Calculated properties

At the r²SCAN level, a (10-10)-oriented Ba₃Pt₂ZrO₉ surface (P6₃/mmc, No. 194) (on: cation) (remark: with the H2O split) shows an E_ads(H₂O) on a metal or metalloid ion of -1.48 eV.
At the r2SCAN+rVV10 level, HfNbS₄ (P2/m, No. 10) shows a product of resistivity and electron mean free path along the least favourable axis of 116 ×10⁻¹⁶ Ω m².
At the r2SCAN+rVV10 level, Y₄SnS₂ (Cmcm, No. 63) shows a ΔEf of -1.64 eV per atom.
At the HSE06 level, a N interstitial in ScGa₃N₄ (Cm, No. 8) shows an E(3+/2+) - E_VBM of 0.07 eV, an E_CBM - E(3+/2+) of 3.32 eV, an E(2+/+) - E_VBM of 1.31 eV, an E_CBM - E(2+/+) of 2.08 eV, an E(+/0) - E_VBM of 1.56 eV and an E_CBM - E(+/0) of 1.83 eV.
According to r²SCAN, Y₆Al₂Sb (Immm, No. 71) has a maximum sphere-projected spin moment of 0.25 Bohr magnetons.
At the r2SCAN+U level, Sr₂La₃CuFe₄O₁₅ (R-3m, No. 166) shows a volume magnetization μ0M of 0.64 T and a spin polarisation at the Fermi level of 100 %.
At the r²SCAN level, Pd₅Au (C2/m, No. 12) shows a volume of 15.4 Å³/atom.
According to HSE06, K2NiO2 (I4/mmm) has a Raman scattering efficiency of the strongest peak above 50 cm⁻¹ (HSE06) of 119.1 10⁻⁹ per cm and steradian, a total Raman dS/dΩ (HSE06, non-LO modes with ω > 50 cm⁻¹) of 280.9 10⁻⁹ per cm and steradian, a HSE06 area fraction of the strongest peak in the Raman spectrum of 42 % and a highest zone-centre vibrational wavenumber from HSE06, excluding the LO shift of 843 1/cm.
At the r²SCAN level, Cs₂PtF₆ (Fm-3m, No. 225) shows a bulk elastic modulus of 17 GPa.
At the r²SCAN level, MgCd₃S₄ (R3m, No. 160) (remark: without LO-TO splitting) shows a maximum zone-center phonon frequency (no LO-TO splitting) of 367 1/cm.
According to r2SCAN+rVV10, triclinic IrTe₂ (P-1, No. 2) has a bulk elastic modulus of 62 GPa. As measured, IrTe2 (P-3m1) has a bulk modulus of 126 GPa.
According to r²SCAN, BaCu3Sb2 (C2/m) has a volume of 22.4 Å³/atom.
According to r2SCAN+rVV10, Cs₄RbK₃Cl₈ (R-3m, No. 166) has a magnitude of CQ(K) of 0.920 MHz and a K NQR frequency ν_NQR (highest line) of 0.471 MHz.
According to HSE06, K₂CdGeSeS₃ (Cm, No. 8) has a D_calc of 3.493 g/cm^3, a mean nearest-neighbour distance of 2.550 Å, a cell parameter a of 6.687 Å, a lattice parameter b of 11.22 Å, a c-axis lattice parameter of 6.446 Å and a β (conventional cell) of 120.5 °.
According to r²SCAN, Nb₅P₄ (I4/m, No. 87) has a reflectivity (450 nm) of 44 %, a reflectivity (550 nm) of 46 %, a reflectivity (633 nm) of 51 % and a reflectivity (650 nm) of 53 %.
At the HSE06 level, FrTlO (C2/m, No. 12) shows a calculated smallest direct gap of 2.29 eV, a calculated band gap with SOC of 1.90 eV and a calculated smallest same-k valence-to-conduction gap with SOC of 2.25 eV.
According to r²SCAN, BaPt₆B₄ (P-3m1, No. 164) has a volume of 16.0 Å³/atom.
According to r²SCAN, Sr4Ta3VO12 (Im-3m) has a magnon bandwidth of 171 meV.
According to PBEsol, Ru₃In₂B₂ (Cmmm, No. 65) has a volume of 12.9 Å³/atom.
According to r²SCAN, Ba₆YCu₃O₁₁ (Cm, No. 8) has a C44 of 33.4 GPa, a C55 of 45.6 GPa, a C66 of 32.4 GPa, a C15 of -9.2 GPa, a C25 of 2.9 GPa and a C35 of -8.0 GPa.
At the optB88-vdW level, Ba₂Al (I4/mmm, No. 139) shows a mean density of states in a window of roughly ±0.4 eV centred on EF of 0.868 states/eV per atom.
At the r²SCAN level, SmBO₃ (P-1, No. 2) (T = 300 K) shows a 50% quantile of the κL-weighted phonon frequency distribution of 61 1/cm and a 90% quantile of the κL-weighted phonon frequency distribution of 164 1/cm.
At the r2SCAN+rVV10 level, C₁₈H₂₀N₂O₆S₂ (C2, No. 5) shows an electron effective mass m* of 7.30 mₑ.
At the r²SCAN level, NaCdVO4 (Cmcm) shows a bulk elastic modulus of 91 GPa.
At the r²SCAN level, Cs4TiVF10 (C2/m) shows a largest local spin magnetic moment μ_spin of 2.188 Bohr magnetons.
According to r2SCAN+rVV10, CsTlPaBr6 (P-31c) has a magnetic moment of 0.11 μB per atom.
According to PBEsol, MgFe₃O₄ (Pm-3m, No. 221) (all spins aligned parallel) has a volume of 9.6 Å³/atom.
At the r²SCAN level, ScNiGa₂ (Cmcm, No. 63) shows a thermal pressure slope ∂Pth/∂T along a at 300 K of 4.8 MPa/K, a b-axis thermal pressure coefficient at 300 K of 4.0 MPa/K and a thermal pressure coefficient along the c axis at 300 K of 4.3 MPa/K.
According to r²SCAN, HfZr2Rh (Cmcm) has a Drude plasma energy ħΩ_p of 3.20 eV, a root-mean-square Fermi velocity of 2.85 ×10⁵ m/s, a ρ0 × λ of 15.1 ×10⁻¹⁶ Ω m², a smallest principal plasma frequency of 2.94 eV, an ωp,max of 3.46 eV and a ρ × λ (best axis) of 14.3 ×10⁻¹⁶ Ω m².
According to r2SCAN+U, Tl4CaPu3O12 (Im-3m) has a volume magnetization μ0M of 0.22 T.
At the r²SCAN level, Mn₃Al (I4/mmm, No. 139) shows a volume magnetization μ0M of 0.44 T and a spin polarisation at the Fermi level of -79 %.
At the r2SCAN+rVV10 and r2SCAN level, LiClO4·3H2O (P63mc) shows a wavenumber of the most intense Raman band of 943 1/cm, an area % of the strongest Raman peak of 29, a Raman efficiency of the strongest peak of 84 ×10⁻⁹ per cm per sr, a total Raman efficiency S_tot of 280 ×10⁻⁹ per cm per sr and an average electronic contribution to the dielectric constant of 2.27.